DFT results

[vdW-DF-cx] cubic Sc₂O₃: cell volume V (Z = 16) = 944.0 Å³
[r2SCAN meta-GGA] ScZrFeAl3 (R3m): cell volume V (hexagonal axes, 18 atoms) = 306.7 Å³
[r2SCAN meta-GGA] BaNb₂O₆ (Pbam): cell volume V = 250.1 Å³, number of formula units Z = 2, volume per atom = 13.89 Å³
[rev-vdW-DF2] YAlTe₃ (I4̄m2): cell volume V (Z = 2) = 335.0 Å³, volume per atom = 33.50 Å³
[r2SCAN meta-GGA] HfZr₄Zn₅ (P4/mmm): cell volume V = 182.1 Å³, number of atoms in the cell = 10
[r2SCAN meta-GGA] MgCdS2 (Amm2): cell volume V = 403.8 Å³, number of atoms in the cell = 16
[r2SCAN meta-GGA] ThZn₄Ga₃ (P4/mmm): cell volume V = 144.3 Å³, number of formula units Z = 1
[PET-MAD-S 1.6 (machine-learned potential)] PtPdSi₂ (Pmn2₁): cell volume V (8 atoms) = 119.3 Å³, volume per atom = 14.91 Å³
[MS-B86bl] BaLiCuSi (R3m): cell volume V (hexagonal axes) = 269.8 Å³, number of formula units Z = 3, volume per atom = 22.49 Å³
[rVV10] WSnS4 (P3m1): cell volume V = 127.5 Å³, number of atoms in the cell = 6, volume per atom = 21.25 Å³
[HSE06 hybrid DFT] NaIn₂Cl₃ (Immm): cell volume V (Z = 2) = 356.8 Å³
[r2SCAN meta-GGA] ZnScNb2N5 (Cm): cell volume V = 1494 Å³, number of formula units Z = 14
[r2SCAN meta-GGA] Ga₁₁As₉Te₂ (P3m1): cell volume V (22 atoms) = 530.4 Å³
[PET-OMat-S (machine-learned potential)] ZrHfGa₄ (P6/mmm): cell volume V = 107.0 Å³, number of formula units Z = 1
[PET-OMat-S+D3(BJ) (machine-learned potential)] ZrSnS4 (P2/m): cell volume V (Z = 1) = 133.8 Å³
[GGA-PBEsol] MgFeNi₂C (P4/mmm): cell volume V = 52.99 Å³, number of formula units Z = 1, volume per atom = 10.60 Å³